Computed values

| formula | symmetry | system | method | remark | result |
|---|---|---|---|---|---|
| TbMnSi | P4/nmm | - | r²SCAN | - | shear modulus 64.2 GPa; Young's modulus 154 GPa; Poisson ratio 0.20; density 6.91 g/cm³; hydrostatic bulk modulus 85.9 GPa; universal anisotropy index 0.11 |
| TlUVO6 | C2, No. 5 | - | r²SCAN | - | energy above hull 23 meV/atom; cohesive energy 5.84 eV/atom; density 5.88 g/cm³; formation energy with spin-orbit coupling -2.581 eV/atom |
| C13H9Cu2N3O4 | Pc, No. 7 | - | r2SCAN+rVV10 | - | nearest neighbours (C–H) 1.08 Å; nearest neighbours (O–H) 1.10 Å; nearest neighbours (C–N) 1.17 Å; nearest neighbours (C–O) 1.23 Å; nearest neighbours (C–C) 1.38 Å; nearest neighbours (Cu–C) 1.80 Å |
| W2Cr3Mn | R-3m, No. 166 | - | r2SCAN + spin-orbit coupling | - | orbital moments (spins along a, W) -0.015 μB; orbital moments (spins along a, Mn) 0.035 μB |
| Cs2TlF6 | Fm-3m, No. 225 | - | r²SCAN | - | formation energy -2.23 eV per atom |
| Y2ZrIr3 | P4/mmm | +1% biaxial strain in the (001) plane | GGA-PBEsol | - | volume 18.9 Å³ per atom |
| amorphous Ti50Bi45Ge5 oxide | - | - | r2SCAN+rVV10 | a learned potential made the glass | electronic dielectric constant 5.35; static dielectric constant 33.8 |
| Y4RuAl12 | Im-3m | - | r²SCAN | - | unscreened plasma energy of free electrons 3.63 eV; lowest plasmon 15.16 eV; sunlight absorbed by an opaque piece 41 %; daylight through a 10 nm film 19 %; mean interband ε2 from 800 to 2500 nm 38 |